Calculated properties

* Ni2ZrSn in Fm-3m: r²SCAN bulk modulus 162 GPa
* tetragonal BaMgPH in P4/nmm: GGA-PBEsol bulk modulus 42 GPa
* tetragonal Y₂As in P4/nmm: r²SCAN bulk modulus 73 GPa
* rhombohedral TlTaF₆ in R-3m: SevenNet-0 (machine-learned potential) bulk modulus 20 GPa